[HSE06] molybdenum manganese telluride (MoMnTe4) (P-3m1, trigonal) (remark: another spin order may be lower): total spin moment per formula unit = 3.3 μB
[vdW-DF-C09] magnesium rhodium fluoride (MgRhF6) (R-3, rhombohedral): total spin moment per formula unit = 1.00 μB
[r²SCAN+rVV10] yttrium rhodium osmium sulfide (YRhOsS5) (P63mc, hexagonal): total spin moment per formula unit = 0.00 μB
[r²SCAN+rVV10] GeSeS (Cc, monoclinic): total spin moment per formula unit = 0.00 μB
[PBE+U] cesium chromium oxide (CsCr4O8) (I4/m, tetragonal): total spin moment per formula unit = 9.00 μB
[LDA] manganese germanide (Mn3Ge) (P63/mmc, hexagonal): total spin moment per formula unit = 4.65 μB
[r²SCAN+rVV10] HgAl2Te4 (I-4): total spin moment per formula unit = 0.00 μB
[HSE06] VZr4S6Se4 (P3m1, trigonal) (remark: another spin order may be lower): total spin moment per formula unit = 1.02 μB
[r2SCAN] zirconium nitride (Zr2N) (P42/mnm, tetragonal): total spin moment per formula unit = 0.00 μB
[r2SCAN] Fe3Cu (Fm-3m): total spin moment per formula unit = 7.98 μB
[r2SCAN] (AsF3)(BF3) (P21/c, monoclinic): total spin moment per formula unit = 0.00 μB
[r2SCAN] V4AlC2S (P-6m2, hexagonal): total spin moment per formula unit = 0.00 μB
[r2SCAN] Ba7Si21N32 (Pm): total spin moment per formula unit = 0.00 μB
[r²SCAN+rVV10] Zr2As3Se (P4mm, tetragonal): total spin moment per formula unit = 0.00 μB
[PBE] lithium manganese oxide (Li10Mn2O7) (C2, monoclinic): total spin moment per formula unit = 10.00 μB
[rev-vdW-DF2] strontium bismuth sulfide (Sr2Bi2S5) (P-3m1, trigonal): total spin moment per formula unit = 0.00 μB